Q: What does a learned potential give for amorphous Al$_{0.65}$Si$_{0.35}$O$_{1.137}$N$_{0.359}$?
A: The mass density (ρ) is 2.835 g/cm3, the atom density is 84.232 atoms/nm³ and the cation coordination number (average) is 4.220.

Task: estimate the r2SCAN meta-GGA result for βII-FeLi$_2$SiO$_4$.
Answer: calculated density 3.29 g/cm3, E$_{hull}$ (compound itself excluded from the hull) 35 meV per atom and E$_{coh}$ 5.36 eV/atom

Q: What does r2SCAN meta-GGA give for TlK$_4$F$_5$ (I4)?
A: The calculated density is 3.903 g/cm3, the a is 8.495 Å and the average distance from the K site to its 6 nearest neighbors is 2.675 Å.

Task: estimate the r2SCAN meta-GGA result for NbCoC (P4/nmm).
Answer: calculated density 7.87 g/cm3, E$_{hull}$ (compound itself excluded from the hull) 77 meV per atom, E$_{coh}$ 6.61 eV/atom and density of states at the Fermi level 0.53 per eV per atom

Task: estimate the GGA-PBEsol result for Zn$_3$Cu$_2$PtHf$_3$ (P-62m).
Answer: calculated density 12.24 g/cm3, avg. NN distance r$_{NN}$ 2.589 Å, a 6.831 Å, c lattice constant 3.538 Å and average distance from the Pt site to its 9 nearest neighbors 2.629 Å

Task: estimate the r2SCAN meta-GGA result for GdGa18B5N24 (P1).
Answer: calculated density 5.74 g/cm3, E$_{hull}$ (compound itself excluded from the hull) 204 meV per atom and E$_{coh}$ 4.84 eV/atom

Q: What does r2SCAN meta-GGA give for Al$_4$Rh$_2$Ru$_4$TiTa (I4mm)?
A: The calculated density is 9.366 g/cm3, the avg. NN distance r$_{NN}$ is 2.597 Å, the a is 4.321 Å, the c lattice constant is 17.98 Å, the avg. distance from Ti to its 14 NNs is 2.826 Å and the avg. distance from Ta to its 14 NNs is 2.828 Å.

Q: What does HSE06+D3 give for GaSF (Amm2)?
A: The calculated density is 3.260 g/cm3, the avg. NN distance r$_{NN}$ is 1.898 Å, the a is 3.577 Å, the b-axis lattice constant is 5.949 Å and the mean radius of the first coordination shell around the gallium site is 1.758 Å.

Q: What does r2SCAN meta-GGA give for Zn$_5$Au$_5$Ca$_2$ (Pmmm)?
A: The calculated density is 10.31 g/cm3, the E$_{hull}$ (compound itself excluded from the hull) is 17 meV per atom, the E$_{coh}$ is 2.86 eV/atom and the density of states at the Fermi level is 0.39 per eV per atom.

Q: What does r2SCAN+rVV10 give for amorphous Ge$_5$Te$_{59}$Se$_{36}$ (remark: a learned potential made the glass)?
A: The mass density (ρ) is 5.233 g/cm3, the average atomic coordination is 2.28, the average bond length is 2.651 Å and the formation energy relative to the pure elements is 0.0648 eV/atom.

Q: What does r2SCAN meta-GGA give for Zn$_4$Au$_3$Rb$_3$ (P-3m1)?
A: The calculated density is 6.12 g/cm3, the E$_{hull}$ (compound itself excluded from the hull) is 19 meV per atom, the E$_{coh}$ is 2.06 eV/atom and the density of states at the Fermi level is 0.25 per eV per atom.

Task: estimate the r2SCAN+rVV10 result for amorphous Si53B23Ge15Zr9 oxide (remark: a learned potential made the glass).
Answer: mass density (ρ) 2.659 g/cm3, Young's modulus E 50.387 GPa, avg. CN of cations 3.908, average bond length 1.645 Å and formation energy relative to the pure elements -2.720 eV/atom

Task: estimate the r2SCAN meta-GGA result for GaCo$_2$Sc (Fm-3m).
Answer: calculated density 7.27 g/cm3, E$_{hull}$ (compound itself excluded from the hull) 39 meV per atom, E$_{coh}$ 4.43 eV/atom and density of states at the Fermi level 0.42 per eV per atom

Q: What does r2SCAN meta-GGA give for LiY2Si2 (P4/mbm)?
A: The calculated density is 3.71 g/cm3.

Q: What does r2SCAN meta-GGA give for Zn$_2$Pt$_3$BaP$_2$ (P-3m1)?
A: The calculated density is 9.11 g/cm3, the E$_{hull}$ (compound itself excluded from the hull) is 218 meV per atom, the E$_{coh}$ is 4.25 eV/atom and the density of states at the Fermi level is 0.26 per eV per atom.

Q: What does r2SCAN+rVV10 give for TlNbO2F2 (Pc)?
A: The calculated density is 6.67 g/cm3, the E$_{hull}$ (compound itself excluded from the hull) is -6 meV per atom and the E$_{coh}$ is 5.51 eV/atom.

Task: estimate the r2SCAN meta-GGA result for NiRu$_2$Mo (P4/mmm).
Answer: calculated density 11.16 g/cm3, avg. NN distance r$_{NN}$ 2.640 Å, a 3.811 Å, c lattice constant 3.654 Å and average distance from the Mo site to its 12 nearest neighbors 2.658 Å

Q: What does r2SCAN meta-GGA give for Ni$_2$Sc$_2$Si (Immm)?
A: The calculated density is 5.12 g/cm3, the E$_{hull}$ (compound itself excluded from the hull) is 20 meV per atom, the E$_{coh}$ is 5.12 eV/atom and the density of states at the Fermi level is 0.74 per eV per atom.

Q: What does r2SCAN meta-GGA give for TlIn(BO3)2 (R32)?
A: The calculated density is 6.59 g/cm3, the E$_{hull}$ (compound itself excluded from the hull) is 0 meV per atom and the E$_{coh}$ is 5.39 eV/atom.

Q: What does r2SCAN meta-GGA give for Pd$_3$K$_2$S$_4$ (Fmmm)?
A: The calculated density is 4.12 g/cm3, the E$_{hull}$ (compound itself excluded from the hull) is -30 meV per atom and the E$_{coh}$ is 3.70 eV/atom.

Task: estimate the r2SCAN+U result for V$_2$NiO$_6$ (P4$_2$/mnm).
Answer: calculated density 4.84 g/cm3

Q: What does r2SCAN meta-GGA give for Mo$_2$CoS$_4$ (C2/m)?
A: The calculated density is 5.69 g/cm3, the E$_{hull}$ (compound itself excluded from the hull) is 94 meV per atom, the E$_{coh}$ is 4.72 eV/atom and the density of states at the Fermi level is 0.47 per eV per atom.

Q: What does r2SCAN meta-GGA give for Rh$_7$NiFe$_8$ (Pm-3m)?
A: The calculated density is 9.63 g/cm3, the E$_{hull}$ (compound itself excluded from the hull) is 33 meV per atom, the E$_{coh}$ is 5.19 eV/atom and the density of states at the Fermi level is 0.98 per eV per atom.

Task: estimate the r2SCAN+U result for Mn$_8$CoCa$_8$Si$_7$O$_{32}$ (Cm).
Answer: calculated density 3.55 g/cm3 and E$_{hull}$ (compound itself excluded from the hull) 27 meV per atom